First-principles data

1. O'3-NaNiO2: r²SCAN+U S_vib at 50 K 1.6 J/(mol K), S_vib at 100 K 11.6 J/(mol K), S_vib at 200 K 41.2 J/(mol K), S_vib at 298 K 68.8 J/(mol K), S_vib at 600 K 129.2 J/(mol K), S_vib at 1000 K 178.0 J/(mol K)
2. MgNi4O8 in R-3m, no. 166: harmonic phonons (r²SCAN+U, with PBEsol+U's Born charges) vibrational contribution to the entropy at T = 298 K from r2SCAN with a Hubbard U correction 172 J/(mol K), phonon heat capacity at 298 K in the harmonic approximation (r2SCAN+U) 221 J/(mol K), r2SCAN+U frequency of the lowest cell-doubling zone-boundary phonon (imaginary modes listed as negative) 67 1/cm, ω_upper/ω_lower of the lowest-lying phonon gap (r2SCAN+U, 1 if none) 1, max. phonon frequency at q = 0 (r2SCAN+U, without NAC) 661 1/cm, largest imaginary phonon frequency (r2SCAN+U, reported as negative, 0 if none) 0 1/cm
3. U2Cr30P19 in P-6, no. 174: DFT (r2SCAN) hull distance 39 meV per atom, cohesion energy 3.99 eV/atom, DOS at the Fermi level 0.55 per eV per atom, γ_band 65.8 mJ/(mol K²), D_calc 6.53 g/cm3, energy of formation including the spin-orbit interaction -0.469 eV/atom
4. LiRhIn2 in Fm-3m, no. 225: PBEsol+DMFT γ_el 3.548 mJ/(mol K²)
5. CrCo2Pd9 in P4/mmm, no. 123: DFT (r2SCAN) hull distance 33 meV per atom, cohesion energy 4.19 eV/atom, DOS at the Fermi level 1.20 per eV per atom, γ_band 33.8 mJ/(mol K²), D_calc 10.82 g/cm3
6. BaAl2TeO6 in C2/c, no. 15: DFT (r2SCAN) S_vib at 50 K 17 J/(mol K), S_vib at 100 K 54 J/(mol K), S_vib at 200 K 131 J/(mol K), S_vib at 298 K 197 J/(mol K), S_vib at 600 K 342 J/(mol K), S_vib at 1000 K 462 J/(mol K)
7. Ti4NbN4 in I4/m: PBEsol+DMFT γ_el 12.519 mJ/(mol K²)
8. CaRu2C2 in Fddd: first-order quasi-harmonic phonons in HSE06 (with r²SCAN's k-mesh correction) orientationally averaged CLTE at room temperature calculated with HSE06 5.3 10⁻⁶/K, mean α_L (HSE06, 300–1000 K) 6.3 10⁻⁶/K, average Grüneisen parameter at room temperature (HSE06) 1.34, HSE06-calculated thermal pressure slope α_V·K_T at room temperature 3.32 MPa/K, K_R (300 K, HSE06) 206.6 GPa, isobaric molar heat capacity at room temperature using the HSE06 hybrid functional 99.5 J/(mol K)
9. Tb5Tl3 in I4/mcm, no. 140: DFT (r2SCAN) (remark: 4f levels left out) hull distance 33 meV per atom, DOS at the Fermi level 0.61 per eV per atom, γ_band 11.44 mJ/(mol K²), D_calc 10.04 g/cm3, energy of formation including the spin-orbit interaction -0.471 eV/atom
10. BaLaV2O5 in P4/mmm, no. 123: PBEsol+DMFT γ_el 77.625 mJ/(mol K²)
11. La2Rh4GeP3 in P-4m2, no. 115: DFT (r2SCAN) hull distance 36 meV per atom, cohesion energy 5.50 eV/atom, DOS at the Fermi level 0.59 per eV per atom, γ_band 13.8 mJ/(mol K²), D_calc 8.20 g/cm3
12. α-GdC2: DFT (r2SCAN) hull distance 31 meV per atom, cohesion energy 6.73 eV/atom, DOS at the Fermi level 0.26 per eV per atom, γ_band 1.80 mJ/(mol K²), D_calc 6.93 g/cm3 [expt.: density 6.9 g/cm³]
13. VS3 in Cmcm, no. 63, 1 GPa: PBEsol+DMFT γ_el 3.400 mJ/(mol K²)
14. URu2Zn in P4/mmm, no. 123: DFT (r2SCAN) hull distance 0.0 meV per atom, cohesion energy 5.26 eV/atom, DOS at the Fermi level 0.49 per eV per atom, γ_band 4.68 mJ/(mol K²), D_calc 13.36 g/cm3, energy of formation including the spin-orbit interaction -0.437 eV/atom
15. Sn2TiTe2Se4 in C2/m, no. 12, -3% biaxial strain in (001), no Poisson relaxation: PBEsol+DMFT γ_el 9.279 mJ/(mol K²)
16. Zr3NbPd2 in P4/mmm: DFT (r2SCAN) hull distance 83 meV per atom, cohesion energy 5.68 eV/atom, DOS at the Fermi level 0.90 per eV per atom, γ_band 12.78 mJ/(mol K²), D_calc 8.36 g/cm3